Computed values

With DFT-r2SCAN, we obtain for Cu2Cr3NbS8 in Pmna a field gradient Vzz (Cu) of -1.80 ×10²¹ V/m², a field gradient's asymmetry (Cu) of 0.14, a quadrupole coupling size (Cu) of 9.60 MHz, a highest NQR line (Cu) of 4.82 MHz, a field gradient Vzz (Nb) of 1.23 ×10²¹ V/m² and a field gradient's asymmetry (Nb) of 0.73.

With DFT-r2SCAN, we obtain for Au4GaSn2Sb in P2/m a field gradient Vzz (Ga) of -3.68 ×10²¹ V/m², a field gradient's asymmetry (Ga) of 0.54, a quadrupole coupling size (Ga) of 15.2 MHz, a highest NQR line (Ga) of 7.98 MHz, a field gradient Vzz (Sb) of 4.43 ×10²¹ V/m² and a field gradient's asymmetry (Sb) of 0.65.

Calculations on Ca6PdAg5 in Cmmm with DFT-r2SCAN yield a field gradient Vzz (Pd) of -0.42 ×10²¹ V/m², a field gradient's asymmetry (Pd) of 0.67, a quadrupole coupling size (Pd) of 6.77 MHz and a highest NQR line (Pd) of 1.89 MHz.

Calculations on IrInGe in Pnma with DFT-r2SCAN yield a field gradient Vzz (In) of 3.81 ×10²¹ V/m², a field gradient's asymmetry (In) of 0.12, a quadrupole coupling size (In) of 71.2 MHz, a highest NQR line (In) of 11.9 MHz, a field gradient Vzz (Ge) of -4.05 ×10²¹ V/m² and a field gradient's asymmetry (Ge) of 0.65.

Calculations on Zr2MnFe3 in R-3m with DFT-r2SCAN yield a field gradient Vzz (Zr) of 0.65 ×10²¹ V/m², a field gradient's asymmetry (Zr) of 0.00, a quadrupole coupling size (Zr) of 2.76 MHz, a highest NQR line (Zr) of 0.829 MHz, a field gradient Vzz (Mn) of -5.16 ×10²¹ V/m² and a field gradient's asymmetry (Mn) of 0.00.

With DFT-r2SCAN, we obtain for LaNiRuB2 in I-4m2 a field gradient Vzz (B) of 0.88 ×10²¹ V/m², a field gradient's asymmetry (B) of 0.88, a quadrupole coupling size (B) of 0.860 MHz and a highest NQR line (B) of 0.482 MHz.

With r²SCAN+rVV10, we obtain for C22H16CuN10O6 in P-1 a field gradient Vzz (Cu) of -12.8 ×10²¹ V/m², a field gradient's asymmetry (Cu) of 0.15, a quadrupole coupling size (Cu) of 68.2 MHz and a highest NQR line (Cu) of 34.2 MHz.

With DFT-r2SCAN, we obtain for Ca4Rh7Sb6 in Im-3m a field gradient Vzz (Ca) of 4.74 ×10²¹ V/m², a field gradient's asymmetry (Ca) of 0.00, a quadrupole coupling size (Ca) of 4.68 MHz, a highest NQR line (Ca) of 1.00 MHz, a field gradient Vzz (Sb) of 6.82 ×10²¹ V/m² and a field gradient's asymmetry (Sb) of 0.00.

With DFT-r2SCAN, we obtain for ScIr4Ga3 in P4/mmm a field gradient Vzz (Sc) of -0.55 ×10²¹ V/m², a field gradient's asymmetry (Sc) of 0.00, a quadrupole coupling size (Sc) of 2.95 MHz and a highest NQR line (Sc) of 0.632 MHz.

Calculations on Cs2CuMnS4 in Fddd with r²SCAN+rVV10 yield a field gradient Vzz (Cs) of 6.70 ×10²¹ V/m², a field gradient's asymmetry (Cs) of 0.81, a quadrupole coupling size (Cs) of 0.555 MHz, a highest NQR line (Cs) of 0.111 MHz, a field gradient Vzz (Cu) of -0.48 ×10²¹ V/m² and a field gradient's asymmetry (Cu) of 0.24.

With DFT-r2SCAN, we obtain for V6WRh in Cmmm a field gradient Vzz (W) of 19.8 ×10²¹ V/m², a field gradient's asymmetry (W) of 0.08, a field gradient Vzz (Rh) of -1.47 ×10²¹ V/m² and a field gradient's asymmetry (Rh) of 0.06.

Calculations on Pd6CuSn in P4/mmm with DFT-r2SCAN yield a field gradient Vzz (Cu) of 0.22 ×10²¹ V/m², a field gradient's asymmetry (Cu) of 0.00, a quadrupole coupling size (Cu) of 1.17 MHz, a highest NQR line (Cu) of 0.584 MHz, a field gradient Vzz (Sn) of -2.56 ×10²¹ V/m² and a field gradient's asymmetry (Sn) of 0.00.